Computed values

According to r²SCAN+rVV10, CH3NH3InI3 (Pm) has a hull distance of 48 meV per atom, a cohesive energy (E_coh) of 3.20 eV/atom, a total DOS at the Fermi energy of 0.09 per eV per atom, a bare Sommerfeld coefficient of 2.4 mJ/(mol K²), a density ρ of 3.87 g/cm³ and a ΔE_f with SOC of -0.400 eV/atom.